Simulation summary

Crystal & Space group & Functional & Rms displacement at 298 K (P, a) [Å] & Rms displacement at 298 K (P, b) [Å] & Rms displacement at 298 K (P, c) [Å] \\
\hline
orthorhombic Sr3AlP3 & No. 64 & r2SCAN+rVV10 & 0.095 & 0.103 & 0.095 \\